According to PBEsol, Ca₂AsH (P4/mmm, #123) has a unit cell volume (4 atoms) of 85.19 Å³. At the PET-MAD-S 1.6 (machine-learned potential) level, Al₇P₂N₃Sb₂ (R3m, #160) shows a unit cell volume (hexagonal axes) of 716.4 Å³ and a number of formula units Z of 3. According to r2SCAN, MgY₂MnB (P4/mmm, #123) has a unit cell volume (5 atoms) of 110.3 Å³. At the SevenNet-l3i5 (machine-learned potential) level, NbAl (I4₁/amd, #141) shows a unit cell volume of 136.3 Å³ and a number of formula units Z of 4. At the HSE12s level, Zr₂Al₃Ge (Pmm2, #25) shows a unit cell volume (Z = 1) of 107.9 Å³. According to r2SCAN, C15 YRh₂ has a unit cell volume of 421.7 Å³ and a number of formula units Z of 8. According to PET-OMAD-S+D3(BJ) (machine-learned potential), Sr₃P₄ (Fdd2, #43) has a unit cell volume (56 atoms) of 1336 Å³ and a volume per atom of 23.86 Å³. At the PET-OMAD-S (machine-learned potential) level, NaNbSe₂ (P6₃/mmc, #194) shows a unit cell volume (Z = 2) of 160.0 Å³ and a volume per atom of 20.00 Å³. At the MACE-MPA-0 (machine-learned potential) level, VAl₃O₆ (R3, #146) shows a unit cell volume (hexagonal axes, 30 atoms) of 276.2 Å³. At the r²SCAN+rVV10 level, Sr4BiAs2 (I-42d) shows a unit cell volume of 899.1 Å³ and a number of formula units Z of 4. At the r2SCAN level, Zr3FeAl3Si2 (P-62m) shows a unit cell volume (Z = 1) of 148.9 Å³. At the r2SCAN level, TmMn6Ge6 (P6/mmm) shows a unit cell volume (Z = 1) of 187.3 Å³.